Calculated properties

r2SCAN meta-GGA gives amorphous Mo70Ge30 (remark: a learned potential made the glass; some cells are partly ordered) a S_vib(300 K) of 3.92 k_B per atom and a zero-point vibrational energy of 32.3 meV atom⁻¹.
DFT (PBEsol) predicts that GeSiS4 (I-4) has a lowest zone-center optical phonon frequency (negative if imaginary) of 103.0 1/cm, a mean clamped-ion dielectric constant of 5.867, a mean Gruneisen parameter ⟨γ⟩ (300 K) of 0.521, a C_P(T = 300 K) of 128.22 J/(mol K), a third-law entropy at 298.15 K of 159.66 J/(mol K) and a polarization-averaged long-wavelength refractive index of 2.422.